Calculated properties

When Sr3As2 [Pnma] is calculated with r2SCAN + SOC (remark: The undoped crystal's own electrons and holes change the coefficient by 10 μV/K or more up to 10¹⁸ per cm³ at 900 K, and the second set's often at heavier doping and lower temperature too. Those values hang on the gap, and on giving electrons and holes the same relaxation time. r2SCAN usually makes a gap too narrow), the undoped Seebeck coefficient (a, 600 K) is -418 μV/K, the undoped Seebeck coefficient (a, 900 K) is -333 μV/K, the undoped Seebeck coefficient (b, 600 K) is -349 μV/K and the undoped Seebeck coefficient (b, 900 K) is -144 μV/K.
We ran HSE06 + SOC on P3 Si1 Sn1 [No. 62] and found that its undoped Seebeck coefficient (300 K) is 0 μV/K, its undoped Seebeck coefficient (600 K) is 0 μV/K and its undoped Seebeck coefficient (900 K) is -2 μV/K.
When F1 In1 [No. 129] is calculated with r2SCAN + SOC (remark: The undoped crystal's own electrons and holes change the coefficient by 10 μV/K or more up to 10²¹ per cm³ at 300 K, up to 10²¹ at 600 K and up to 10²¹ at 900 K, and the second set's often at heavier doping and lower temperature too. Those values, of which some even have their sign reversed, hang on the overlap, and on giving electrons and holes the same relaxation time. r2SCAN can close a real gap. HSE06 gives these bands no gap), the undoped Seebeck coefficient (300 K) is -7 μV/K, the undoped Seebeck coefficient (600 K) is -14 μV/K and the undoped Seebeck coefficient (900 K) is -21 μV/K.
We ran HSE06 + SOC on ordered AgGe0.5Si0.5Te2 [No. 42] and found that its undoped Seebeck coefficient (300 K) is -147 μV/K, its undoped Seebeck coefficient (600 K) is -81 μV/K and its undoped Seebeck coefficient (900 K) is -66 μV/K.
We ran HSE06 + SOC on ordered Ba0.5Sr0.5AgAs [No. 164] and found that its undoped Seebeck coefficient (300 K) is -192 μV/K, its undoped Seebeck coefficient (600 K) is 125 μV/K and its undoped Seebeck coefficient (900 K) is 124 μV/K.
We ran r2SCAN + SOC on BaSrMgAsP [Cmc21] and found that its undoped Seebeck coefficient (600 K) is -435 μV/K and its undoped Seebeck coefficient (900 K) is -327 μV/K.
We ran r2SCAN + SOC on orthorhombic perovskite SrPbO3 (remark: The undoped crystal's own electrons and holes change the coefficient by 10 μV/K or more up to 10¹⁹ per cm³ at 900 K, and the second set's often at heavier doping and lower temperature too. Those values hang on the gap, and on giving electrons and holes the same relaxation time. r2SCAN usually makes a gap too narrow) and found that its undoped Seebeck coefficient (a, 600 K) is -342 μV/K, its undoped Seebeck coefficient (a, 900 K) is -319 μV/K, its undoped Seebeck coefficient (b, 600 K) is -391 μV/K, its undoped Seebeck coefficient (b, 900 K) is -334 μV/K, its undoped Seebeck coefficient (c, 600 K) is -292 μV/K and its undoped Seebeck coefficient (c, 900 K) is -290 μV/K.
We ran r2SCAN + SOC on Te1 Zn1 [No. 63] (remark: The undoped crystal's own electrons and holes change the coefficient by 10 μV/K or more up to 10²¹ per cm³ at 300 K, up to 10²¹ at 600 K and up to 10²¹ at 900 K, and the second set's often at heavier doping and lower temperature too. Those values hang on the overlap, and on giving electrons and holes the same relaxation time. r2SCAN can close a real gap) and found that its undoped Seebeck coefficient (a, 300 K) is 10 μV/K, its undoped Seebeck coefficient (a, 600 K) is 20 μV/K, its undoped Seebeck coefficient (a, 900 K) is 26 μV/K, its undoped Seebeck coefficient (b, 300 K) is -4 μV/K, its undoped Seebeck coefficient (b, 600 K) is -8 μV/K and its undoped Seebeck coefficient (b, 900 K) is -12 μV/K.
When ordered AuTe0.5S0.5 [No. 8] is calculated with HSE06 + SOC, the undoped Seebeck coefficient (300 K) is -20 μV/K, the undoped Seebeck coefficient (600 K) is -27 μV/K and the undoped Seebeck coefficient (900 K) is -31 μV/K.
When Cd2 Cu1 Ga1 S4 [No. 8] is calculated with r2SCAN + SOC (remark: The undoped crystal's own electrons and holes change the coefficient by 10 μV/K or more up to 10¹⁸ per cm³ at 300 K, up to 10¹⁹ at 600 K and up to 10²⁰ at 900 K, and the second set's often at heavier doping and lower temperature too. Those values, of which some even have their sign reversed, hang on the gap, and on giving electrons and holes the same relaxation time. r2SCAN usually makes a gap too narrow. HSE06 gives these bands a gap of 1.13 eV), the undoped Seebeck coefficient (third, 300 K) is -475 μV/K, the undoped Seebeck coefficient (third, 600 K) is -254 μV/K and the undoped Seebeck coefficient (third, 900 K) is -180 μV/K.
When B2 PbS is calculated with HSE06 + SOC, the undoped Seebeck coefficient (300 K) is 40 μV/K, the undoped Seebeck coefficient (600 K) is 71 μV/K and the undoped Seebeck coefficient (900 K) is 84 μV/K.
We ran HSE06 + SOC on Ag6 O8 S1 Si1 [No. 141] and found that its undoped Seebeck coefficient (a, 600 K) is -238 μV/K, its undoped Seebeck coefficient (a, 900 K) is -226 μV/K, its undoped Seebeck coefficient (c, 600 K) is -437 μV/K and its undoped Seebeck coefficient (c, 900 K) is -345 μV/K.